formula; symmetry; functional; result
CuMgAlTe3; C2221; r2SCAN+rVV10; "unit-cell volume 696.5 Å³; number of formula units Z 4"
KPt2Pb2; C2/m; r²SCAN; "unit-cell volume 269.8 Å³; number of atoms in the cell 10"